DFT results

At the r²SCAN level, In2HfO5 [P-3m1] shows a unit cell volume of 107.2 Å³ and a number of formula units Z of 1.
According to r²SCAN, Hg2SeS [P3m1] has a unit cell volume of 111.5 Å³ and a number of formula units Z of 1.
According to r²SCAN, LuScNi4B4C2 [P4/mmm] has a unit cell volume (Z = 1) of 122.5 Å³.
At the r2SCAN+rVV10 level, wülfingite (Zn(OH)2) shows a unit cell volume (Z = 4) of 205.6 Å³.
According to r²SCAN, LaCuPuS4 [P-1] has a unit cell volume (Z = 4) of 597.2 Å³.
At the r²SCAN level, Hf4NiIr [F-43m] shows a unit cell volume of 1775 Å³ and a number of formula units Z of 16.
According to r²SCAN, HfAl3Si [Pmmn] has a unit cell volume of 167.9 Å³, a number of atoms in the cell of 10 and a volume per atom of 16.79 Å³.
At the SCAN level, zinc-blende SiGe [F-43m] shows a unit cell volume (8 atoms) of 170.6 Å³.
According to r²SCAN, AlHfBO5 [P2_1/c] has a unit cell volume (32 atoms) of 322.2 Å³.
At the r2SCAN+rVV10 level, Ag16In7Ga8MoTe16Se16 [P2] shows a unit cell volume (Z = 1) of 1832 Å³.
According to GFN1-xTB (tight binding), Al4PAs3 [I-42m] has a unit cell volume of 344.8 Å³ and a number of formula units Z of 2.
At the PBEsol level, Ru3Al [Immm] shows a unit cell volume of 106.7 Å³, a number of formula units Z of 2 and a volume per atom of 13.34 Å³.
At the LDA level, InGaGe2Te6 [P312] shows a unit cell volume of 288.3 Å³ and a number of atoms in the cell of 10.
According to r2SCAN+D3, ZrSi2 [Cmcm] has a unit cell volume of 197.5 Å³ and a number of formula units Z of 4.
According to PBEsol, Zn4NiMnGa2 [P4/mmm] (remark: not the ground state) has a unit cell volume (Z = 1) of 109.7 Å³.
At the LDA level, GeSc2SeTe3 [Imm2] shows a unit cell volume (14 atoms) of 365.5 Å³.
According to PBE, CuGaF6 [P321] has a unit cell volume of 181.9 Å³ and a number of atoms in the cell of 16.
According to r2SCAN+rVV10, CsK2InAs2 [Ibam] has a unit cell volume (24 atoms) of 865.2 Å³.
At the r²SCAN level, Ag2MgGeS4 [Pc] shows a unit cell volume of 358.7 Å³ and a number of atoms in the cell of 16.
At the PET-OMAD-S (machine-learned potential) level, RuCo2Al3 [P4/mmm] shows a unit cell volume of 71.67 Å³ and a number of atoms in the cell of 6.
At the PET-MAD-S 1.6 (machine-learned potential) level, orthorhombic IrSi shows a unit cell volume of 115.2 Å³, a number of formula units Z of 4 and a volume per atom of 14.40 Å³.
According to PBEsol, MgLi2 [Fd-3m] has a unit cell volume of 469.6 Å³ and a number of formula units Z of 8.
According to PBEsol, BaAg2O2 [I4_1/amd] has a unit cell volume (20 atoms) of 363.5 Å³.
At the PBEsol level, Pd3Sn [R-3m] shows a unit cell volume (hexagonal axes, Z = 3) of 188.6 Å³.